DFT results

HSE06 run on Rb2Mg2S3 (rubidium magnesium sulfide) (#12) finished: cell volume V = 390.7 Å³, number of formula units Z = 2, volume per atom = 27.91 Å³
PBE run on Ga5AlN6 (gallium aluminum nitride) (#156) finished: cell volume V (12 atoms) = 138.9 Å³, volume per atom = 11.57 Å³
LDA run on Rb2TiBr2Cl4 (#139) finished: cell volume V (18 atoms) = 465.1 Å³
PBEsol run on Ca2La2Pd2CuAg (#8) finished: cell volume V = 389.0 Å³, number of atoms in the cell = 16
r2SCAN run on ZnPb4S4Se (#160) finished: cell volume V (hexagonal axes) = 760.0 Å³, number of formula units Z = 3, volume per atom = 25.33 Å³
r2SCAN run on Sc2Mg3Ag2Au (P-4m2) finished: cell volume V = 155.0 Å³, number of formula units Z = 1, volume per atom = 19.38 Å³
vdW-DF3-opt2 run on FeB-type YPt (#62) finished: cell volume V = 174.2 Å³, number of atoms in the cell = 8
r2SCAN+U run on strontium metaniobate (#38) finished: cell volume V (Z = 2) = 248.8 Å³
PBE run on CsBiZr2O6 (cesium bismuth zirconium oxide) (#123) finished: cell volume V = 148.1 Å³, number of formula units Z = 1
PET-OMat-S (machine-learned potential) run on B2PSb (R3m) finished: cell volume V (hexagonal axes) = 179.8 Å³, number of atoms in the cell = 12
r2SCAN run on intermetallic SrAu2Zn2 (#69) finished: cell volume V (20 atoms) = 426.5 Å³, volume per atom = 21.33 Å³
PET-OMAD-S (machine-learned potential) run on InGeP (P3m1) finished: cell volume V = 62.50 Å³, number of atoms in the cell = 3, volume per atom = 20.83 Å³
PBEsol run on rhombohedral BiFeO3 (R3c) finished: cell volume V (hexagonal axes, 30 atoms) = 363.0 Å³
r2SCAN run on Fe2ZrSb (iron zirconium antimonide) (#225) finished: cell volume V (Z = 4) = 248.3 Å³
SCAN run on ZnScS2 (R-3m) finished: cell volume V (hexagonal axes, Z = 3) = 210.4 Å³, volume per atom = 17.54 Å³
GFN1-xTB (tight binding) run on Sn3Si (I-42d) finished: cell volume V (16 atoms) = 322.2 Å³
optB86b-vdW run on Ge3Te4 (R-3m) finished: cell volume V (hexagonal axes) = 574.4 Å³, number of formula units Z = 3
PBEsol run on CeN (Fm-3m) finished: cell volume V = 124.1 Å³, number of atoms in the cell = 8
PBEsol run on lutetium niobate (#4) finished: cell volume V (Z = 2) = 137.9 Å³
PBEsol run on Tl2SbBi (#123) finished: cell volume V = 116.2 Å³, number of atoms in the cell = 4
HSE06+D3 run on Sb4As2S3 (#164) finished: cell volume V = 206.7 Å³, number of formula units Z = 1
r2SCAN run on intermetallic MnFeIn2 (#123) finished: cell volume V = 69.48 Å³, number of atoms in the cell = 4
r2SCAN+rVV10 run on ZrCu3Hg5 (I4mm) finished: cell volume V = 316.6 Å³, number of formula units Z = 2, volume per atom = 17.59 Å³
PBEsol run on ZnGa3Si4 (zinc gallium silicide) (#44) finished: cell volume V = 263.0 Å³, number of formula units Z = 2